Simulation summary

- AlCu₂BSe₄ (space group I-4): r2SCAN total magnetic moment 0.00 μB per formula unit
- Ag2ZnSb (space group P-3m1): r2SCAN+rVV10 total magnetic moment 0.00 μB per formula unit
- cesium sodium molybdenum fluoride Cs₂NaMoF₆ (space group Fm-3m): PBEsol (remark: other calculations of this phase find no net moment) total magnetic moment 3.0 μB per formula unit
- Fe-Ti-Ga compound FeTi₂Ga₂ (space group P4/mbm): PBEsol (remark: another spin order may be lower) total magnetic moment 0.88 μB per formula unit
- α-ThSi2-type LaSi₂ (space group I4₁/amd): r2SCAN total magnetic moment 0.00 μB per formula unit
- actinium nickel oxide Ac₂Ni₂O₅ (space group Pmmm): r2SCAN+U total magnetic moment 2.00 μB per formula unit
- lithium mercury lead antimonide Li₅Hg₄PbSb₃ (space group P-43m): r2SCAN+rVV10 total magnetic moment 0.00 μB per formula unit
- Co4Ge3As (space group Pmn21): r2SCAN total magnetic moment 0.00 μB per formula unit
- SmCo3B2 (space group P6/mmm): PBEsol (remark: other calculations of this phase find no net moment) total magnetic moment 4.79 μB per formula unit
- V-Rh-Pd compound V₃Rh₃Pd₂ (space group Pmmm): r2SCAN total magnetic moment 0.00 μB per formula unit
- W₂CCl₂ (space group P-3m1): r2SCAN+rVV10 total magnetic moment 0.00 μB per formula unit
- Tl3WO3F3 (space group R3): r2SCAN total magnetic moment 0.00 μB per formula unit
- Nb-Ga compound Nb₅Ga₃ (space group I4/mcm): PBEsol total magnetic moment 0.00 μB per formula unit
- barium iron oxide BaFeO₃ (space group R3m): r2SCAN+U total magnetic moment 0.00 μB per formula unit
- Pu-Cu-Ga compound PuCu₆Ga₆ (space group Immm): r2SCAN total magnetic moment 0.00 μB per formula unit
- EuMg2Sb2 (space group P-3m1): r2SCAN (remark: other calculations of this phase find no net moment) total magnetic moment 7.0 μB per formula unit
- C₈H₁₆CoO₁₂ (space group P-1): r2SCAN+U+rVV10 total magnetic moment 0.00 μB per formula unit
- 6H-BaTcO3 (space group P63/mmc): r2SCAN total magnetic moment 0.00 μB per formula unit
- beryllium gallium tin oxide Be₂Ga₂SnO₇ (space group Cmc2₁): HSE06 total magnetic moment 0.00 μB per formula unit
- Co3PdPt2 (space group Amm2): r2SCAN (remark: another spin order may be lower) total magnetic moment 7.29 μB per formula unit
- Cs2IrBr5 (space group P4/mmm): revTPSS total magnetic moment 0.01 μB per formula unit
- Zr6FeAl2 (space group P-62m): PBEsol total magnetic moment 0.00 μB per formula unit
- titanium iron silicide TiFe₅Si₄ (space group Immm): PBE total magnetic moment 0.00 μB per formula unit
- α-Ga2O3 (space group R-3c): r2SCAN+rVV10 total magnetic moment 0.00 μB per formula unit